First-principles data

We ran r²SCAN on La6YAl (P4/mmm) and found that its ε2^inter(0.5 eV) is 112, its ε2^inter(0.75 eV) is 75, its ε2^inter(1 eV) is 56, its ε2^inter(1.25 eV) is 46, its ε2^inter(1.5 eV) is 37 and its ε2^inter(2 eV) is 22. When tetragonal Mn₂CoNi (P4/mmm) is calculated with r²SCAN, the ε2^inter(3 eV) is 19 and the ε2^inter(5 eV) is 8.2. When tetragonal ZrNi₄B₄ (P4₂/nmc) is calculated with r²SCAN, the ε2^inter(0.5 eV) is 44, the ε2^inter(0.75 eV) is 35, the ε2^inter(1 eV) is 42, the ε2^inter(1.25 eV) is 26, the ε2^inter(1.5 eV) is 19 and the ε2^inter(2 eV) is 23. When tetragonal La₂Ni₃ZnGe₄ (P-4m2) is calculated with r²SCAN, the ε2^inter(0.5 eV) is 42, the ε2^inter(0.75 eV) is 34, the ε2^inter(1 eV) is 25, the ε2^inter(1.25 eV) is 18, the ε2^inter(1.5 eV) is 14 and the ε2^inter(2 eV) is 13. When tetragonal YNi₄Cu₈ (I4/mmm) is calculated with r²SCAN, the ε2^inter(3 eV) is 13 and the ε2^inter(5 eV) is 6.2. When tetragonal LaPt₂CuAl (I-4m2) is calculated with r²SCAN, the ε2^inter(3 eV) is 12 and the ε2^inter(5 eV) is 6.2. We ran r²SCAN on BaCaMg2Au4 (R-3m) and found that its ε2^inter(0.5 eV) is 67, its ε2^inter(0.75 eV) is 38, its ε2^inter(1 eV) is 19, its ε2^inter(1.25 eV) is 16, its ε2^inter(1.5 eV) is 13 and its ε2^inter(2 eV) is 9.8. When monoclinic SrLa₅Se₆ (C2/m) is calculated with r2SCAN+rVV10, the ε2^inter(3 eV) is 1.1 and the ε2^inter(5 eV) is 7.7. We ran r²SCAN on Ti5NbC3 (C2/m) and found that its ε2^inter(3 eV) is 14 and its ε2^inter(5 eV) is 8.3. When orthorhombic BaPtBiSb (Cmcm) is calculated with r2SCAN+rVV10, the ε2^inter(0.5 eV) is 56, the ε2^inter(0.75 eV) is 41, the ε2^inter(1 eV) is 22, the ε2^inter(1.25 eV) is 18, the ε2^inter(1.5 eV) is 15 and the ε2^inter(2 eV) is 12. When monoclinic Ag₂Au₅Al₂ (C2/m) is calculated with r²SCAN, the ε2^inter(3 eV) is 6.9 and the ε2^inter(5 eV) is 4.3. We ran r²SCAN on Sr2Cu4ZnGe3 (P-4m2) and found that its ε2^inter(3 eV) is 6.9 and its ε2^inter(5 eV) is 7.1. When orthorhombic CrFeIr₂ (Pmmm) is calculated with r²SCAN, the ε2^inter(3 eV) is 28 and the ε2^inter(5 eV) is 8.3. When Y2CoIrSi4 (Amm2) is calculated with r²SCAN, the ε2^inter(0.5 eV) is 72, the ε2^inter(0.75 eV) is 37, the ε2^inter(1 eV) is 26, the ε2^inter(1.25 eV) is 17, the ε2^inter(1.5 eV) is 15 and the ε2^inter(2 eV) is 13. When orthorhombic PtAuZn₂ (Pmmm) is calculated with r²SCAN, the ε2^inter(3 eV) is 9.6 and the ε2^inter(5 eV) is 7.2. When orthorhombic ScHf₂Pd₃ (Imma) is calculated with r²SCAN, the ε2^inter(3 eV) is 5.1 and the ε2^inter(5 eV) is 12.